Computed values

r²SCAN gives MgGaAlS₄ [I-4] (300 K) a 3rd-order/2nd-order force ratio in percent for thermal displacements with classical statistics of 17, a percentage share of four-phonon interactions in the scattering of heat-conducting phonons of 6 and a coherence contribution to lattice thermal conductivity in percent of 1.

r2SCAN and r2SCAN+rVV10 gives Sr2MgBiSb [Cmc21] a wavenumber of the highest-lying longitudinal polar phonon of 257 1/cm.

r²SCAN gives PtZn6Ga12 [R-3] an unscreened Drude ħω_p of 5.32 eV, a smallest eigenvalue of the unscreened plasma frequency tensor of 5.00 eV, a lowest plasmon energy of 13.47 eV, a plasmonic FOM (−Re ε/Im ε) at 633 nm of 0.73, a solar absorptance αs (opaque) of 21 % and a luminous transmittance of a 10 nm thick film of 11 %.

r2SCAN+D3(BJ) predicts that Ca2Pd2Zn [Immm] (+1.8% shear strain between [010] and [100]) has a N(E) within ~0.2 eV of EF of 0.394 states/eV per atom, a strain energy per atom of 0.770 meV/atom and a τ of 0.684 GPa.

r²SCAN gives KLiBeF₄ [P6₃] a Raman shift of the strongest line of 63 1/cm, a percentage contribution of the strongest mode to the total integrated Raman intensity of 23, a scattering efficiency per unit path length and solid angle of the strongest Raman peak of 2.6 ×10⁻⁹ per cm per sr, a combined scattering efficiency of all Raman-active modes of 11 ×10⁻⁹ per cm per sr and an average electronic contribution to the dielectric constant of 1.79.

r²SCAN predicts that PdIn6 [P4/mmm] (remark: elastically unstable) has a stiffness coefficient c11 of 74.8 GPa, a stiffness coefficient c12 of 42.6 GPa, a stiffness coefficient c13 of 39.7 GPa, a stiffness coefficient c33 of 67.4 GPa, a stiffness coefficient c44 of -9.0 GPa and a stiffness coefficient c66 of 16.4 GPa.

r²SCAN gives Ra₃Am₂O₅Te [Pmmm] an absolute local spin moment on Am including SOC of 4.98 μ_B.

PBEsol, with the gap widened to HSE06's gives chalcopyrite MgSnAs₂ an ion-clamped dielectric constant (Eg increased to the HSE06 value) of 9.6 and a static dielectric constant with the band gap corrected to the HSE06 value of 12.1.